Simulation summary

Ba2ZnS3 (Pnma) was studied in r2SCAN, where its r2SCAN Boltzmann-transport lattice thermal conductivity κl along the best-conducting direction at 300 K equals 2.14 W m-1 K-1. Within r2SCAN, GeSi8C9 (I-4m2) (temperature: 300) is found to have a r2SCAN Boltzmann-transport lattice thermal conductivity κl along the best-conducting direction at 300 K of 217.73 W m-1 K-1, an average lattice thermal conductivity κL at 300 K without isotope scattering (Boltzmann transport equation, r2SCAN) of 233.49 W m-1 K-1, a four-phonon (4ph) share of scattering among the phonons responsible for heat transport at 300 K from the Peierls–Boltzmann equation in r2SCAN of 1.0 %, a MFP below which phonons contribute 50% of κ_lat at 300 K (r²SCAN, BTE) of 728.3 nm, a lattice thermal conductivity along the a axis at 300 K from the Boltzmann transport equation with r2SCAN of 186.00 W m-1 K-1 and a b-axis lattice thermal conductivity at 300 K from the Boltzmann transport equation with r2SCAN of 186.00 W m-1 K-1. Within r2SCAN, Hg3Rb2S2Se2 (Pbcn) (temperature: 300) is found to have a r2SCAN Boltzmann-transport lattice thermal conductivity κl along the best-conducting direction at 300 K of 0.46 W m-1 K-1, an average lattice thermal conductivity κL at 300 K without isotope scattering (Boltzmann transport equation, r2SCAN) of 0.41 W m-1 K-1, a four-phonon (4ph) share of scattering among the phonons responsible for heat transport at 300 K from the Peierls–Boltzmann equation in r2SCAN of 20.3 %, a MFP below which phonons contribute 50% of κ_lat at 300 K (r²SCAN, BTE) of 10.2 nm, a lattice thermal conductivity along the a axis at 300 K from the Boltzmann transport equation with r2SCAN of 0.46 W m-1 K-1 and a b-axis lattice thermal conductivity at 300 K from the Boltzmann transport equation with r2SCAN of 0.43 W m-1 K-1. zincblende CdSe (F-43m) (temperature: 300) was studied in r2SCAN+rVV10, where its r2SCAN Boltzmann-transport lattice thermal conductivity κl along the best-conducting direction at 300 K equals 7.08 W m-1 K-1, its average lattice thermal conductivity κL at 300 K without isotope scattering (Boltzmann transport equation, r2SCAN) equals 7.32 W m-1 K-1, its four-phonon (4ph) share of scattering among the phonons responsible for heat transport at 300 K from the Peierls–Boltzmann equation in r2SCAN equals 41.7 %, its MFP below which phonons contribute 50% of κ_lat at 300 K (r²SCAN, BTE) equals 147.6 nm, its lattice thermal conductivity along the a axis at 300 K from the Boltzmann transport equation with r2SCAN equals 7.08 W m-1 K-1 and its b-axis lattice thermal conductivity at 300 K from the Boltzmann transport equation with r2SCAN equals 7.08 W m-1 K-1. Measurements on CdSe (hexagonal, point group 6mm, P63mc) find a thermal conductivity of 6.2 W/(m K) (single crystal, in the basal plane, 293 K). GeMgO6Te (P312) (temperature: 300) was studied in r2SCAN, where its r2SCAN Boltzmann-transport lattice thermal conductivity κl along the best-conducting direction at 300 K equals 16.10 W m-1 K-1, its average lattice thermal conductivity κL at 300 K without isotope scattering (Boltzmann transport equation, r2SCAN) equals 13.48 W m-1 K-1, its four-phonon (4ph) share of scattering among the phonons responsible for heat transport at 300 K from the Peierls–Boltzmann equation in r2SCAN equals 4.1 %, its MFP below which phonons contribute 50% of κ_lat at 300 K (r²SCAN, BTE) equals 42.6 nm, its lattice thermal conductivity along the a axis at 300 K from the Boltzmann transport equation with r2SCAN equals 16.10 W m-1 K-1 and its b-axis lattice thermal conductivity at 300 K from the Boltzmann transport equation with r2SCAN equals 16.10 W m-1 K-1. Within r2SCAN, Cu3VTe3Se (R3m) is found to have a r2SCAN Boltzmann-transport lattice thermal conductivity κl along the best-conducting direction at 300 K of 6.14 W m-1 K-1. O6Sr4Zr (R-3c) was studied in r2SCAN, where its r2SCAN Boltzmann-transport lattice thermal conductivity κl along the best-conducting direction at 300 K equals 3.86 W m-1 K-1. Cu2SeSnTe3Zn (P1) (temperature: 300) was studied in r2SCAN, where its r2SCAN Boltzmann-transport lattice thermal conductivity κl along the best-conducting direction at 300 K equals 7.54 W m-1 K-1, its average lattice thermal conductivity κL at 300 K without isotope scattering (Boltzmann transport equation, r2SCAN) equals 7.42 W m-1 K-1, its four-phonon (4ph) share of scattering among the phonons responsible for heat transport at 300 K from the Peierls–Boltzmann equation in r2SCAN equals 14.3 %, its MFP below which phonons contribute 50% of κ_lat at 300 K (r²SCAN, BTE) equals 129.4 nm, its lattice thermal conductivity along the a axis at 300 K from the Boltzmann transport equation with r2SCAN equals 7.43 W m-1 K-1 and its b-axis lattice thermal conductivity at 300 K from the Boltzmann transport equation with r2SCAN equals 7.24 W m-1 K-1. HgCd2ZnSe4 (P-42m) (temperature: 300) was studied in r2SCAN+rVV10, where its r2SCAN Boltzmann-transport lattice thermal conductivity κl along the best-conducting direction at 300 K equals 1.39 W m-1 K-1, its average lattice thermal conductivity κL at 300 K without isotope scattering (Boltzmann transport equation, r2SCAN) equals 1.31 W m-1 K-1, its relative weight of four-phonon processes in the scattering of heat-conducting phonons at 300 K from r2SCAN with van der Waals interactions equals 35 %, its MFP below which phonons contribute 50% of κ_lat at 300 K (r²SCAN, BTE) equals 9.7 nm, its lattice thermal conductivity along the a axis at 300 K from the Boltzmann transport equation with r2SCAN equals 1.25 W m-1 K-1 and its b-axis lattice thermal conductivity at 300 K from the Boltzmann transport equation with r2SCAN equals 1.25 W m-1 K-1. ordered Ga0.25Al0.75As (I-42m) (temperature: 300) was studied in r2SCAN, where its r2SCAN Boltzmann-transport lattice thermal conductivity κl along the best-conducting direction at 300 K equals 47.80 W m-1 K-1, its average lattice thermal conductivity κL at 300 K without isotope scattering (Boltzmann transport equation, r2SCAN) equals 47.96 W m-1 K-1, its four-phonon (4ph) share of scattering among the phonons responsible for heat transport at 300 K from the Peierls–Boltzmann equation in r2SCAN equals 10.0 %, its MFP below which phonons contribute 50% of κ_lat at 300 K (r²SCAN, BTE) equals 357.0 nm, its lattice thermal conductivity along the a axis at 300 K from the Boltzmann transport equation with r2SCAN equals 47.80 W m-1 K-1 and its b-axis lattice thermal conductivity at 300 K from the Boltzmann transport equation with r2SCAN equals 47.80 W m-1 K-1. MgCd7Te16 (P-1) was studied in r2SCAN+rVV10, where its r2SCAN Boltzmann-transport lattice thermal conductivity κl along the best-conducting direction at 300 K equals 0.77 W m-1 K-1. Within r2SCAN+rVV10, AgAsIn2Te2 (Cc) (temperature: 300) is found to have a r2SCAN Boltzmann-transport lattice thermal conductivity κl along the best-conducting direction at 300 K of 2.14 W m-1 K-1, an average lattice thermal conductivity κL at 300 K without isotope scattering (Boltzmann transport equation, r2SCAN) of 1.91 W m-1 K-1, a four-phonon (4ph) share of scattering among the phonons responsible for heat transport at 300 K from the Peierls–Boltzmann equation in r2SCAN of 23.8 %, a MFP below which phonons contribute 50% of κ_lat at 300 K (r²SCAN, BTE) of 102.0 nm, a lattice thermal conductivity along the a axis at 300 K from the Boltzmann transport equation with r2SCAN of 1.78 W m-1 K-1 and a b-axis lattice thermal conductivity at 300 K from the Boltzmann transport equation with r2SCAN of 1.82 W m-1 K-1.